r²SCAN run on orthorhombic Ir2Cu3Ge2 (1 1 0) in Ibam, No. 72 finished: electron work function = 4.93 eV
r²SCAN run on triclinic PbYb2AlF9 in P-1, No. 2 finished: spin polarization of the current = 82 %
r²SCAN run on orthorhombic ScMg3Pt4 in Pmma, No. 51 finished: DOS at EF = 0.31 per eV per atom
r²SCAN run on orthorhombic Sr2AuSn3 in Fmmm, No. 69 finished: ρλ along the worst axis = 130 ×10⁻¹⁶ Ω m²
r²SCAN run on tetragonal Li2PbGeO4 in I-42m, No. 121 finished: average volume per atom = 12.1 Å3/atom
r2SCAN+SOC run on monoclinic K2Na3P3O10 in C2/c, No. 15 finished: spin-splitting energy ΔE (VB) = 0.00 meV, valence-band spin-splitting constant = 0.00 eV Å, conduction-band spin splitting = 0.00 meV, coefficient α of the linear-in-k spin splitting in the conduction band = 0.00 eV Å
r2SCAN+SOC run on orthorhombic BaLaCuTe2S in Cmcm, No. 63 finished: spin-splitting energy ΔE (VB) = 0.00 meV, valence-band spin-splitting constant = 0.00 eV Å, conduction-band spin splitting = 0.00 meV, coefficient α of the linear-in-k spin splitting in the conduction band = 0.00 eV Å
HSEsol run on tetragonal Sc2ZnAl in P4/mmm, No. 123 (remark: without LO-TO splitting) finished: top zone-centre optical mode = 285 cm^-1
r2SCAN+rVV10 run on Fm-3m Na2Te(111) on P21/m TiS3(001) finished: ideal work of separation = 0.31 J m-2, shortest interfacial contact distance = 2.87 angstrom, potential step due to the interface dipole = -1.12 eV
r²SCAN run on tetragonal V2Co9Pd in P4/mmm, No. 123 finished: main component Vzz of the EFG tensor at V = -0.16 ×10²¹ V/m², EFG asymmetry parameter η at the V site = 0.00, V quadrupolar coupling constant CQ (absolute value) = 0.197 MHz, highest nuclear quadrupole resonance frequency of vanadium = 0.042 MHz
r2SCAN+U+rVV10 run on trigonal manganese chloride (MnCl2) in P-3m1, No. 164 finished: E_hull = 0.0 meV/atom, ρ_calc = 3.05 g/cc; vs experiment: MnCl2 (C19, R-3m): density = 2.977 g/cm³
GGA-PBEsol run on tetragonal CsRbReO4 in I-4, No. 82 (remark: without LO-TO splitting) finished: top zone-centre optical mode = 885 cm^-1
r²SCAN run on triclinic Ag2NiGeS4 in P1, No. 1, at a temperature of 300 K finished: frequency at which the normalised accumulated lattice thermal conductivity for 100 nm crystallites reaches 50% = 33 cm^-1, frequency at which the normalised accumulated lattice thermal conductivity for 100 nm crystallites reaches 90% = 120 cm^-1
r²SCAN run on Ag7IrF12 in P-1 finished: average QTAIM atomic volume of Ag = 17.3 Å³, average QTAIM atomic volume of Ir = 11.8 Å³, average QTAIM atomic volume of F = 12.3 Å³
r2SCAN+U run on NiMnIn2O6 in P21/c finished: ρ_calc = 7.00 g/cc, formation energy with respect to competing phases = 43 meV/atom
HSE run on rhombohedral Pt3Se8 in R-3, No. 148 finished: lowest optical phonon frequency at Γ (imaginary shown as negative) = 41.90 cm^-1